Computed values

hexagonal Ti3Se2Te4 (space group P-6m2)
functional: rVV10
V/N: 27.2 Å³/atom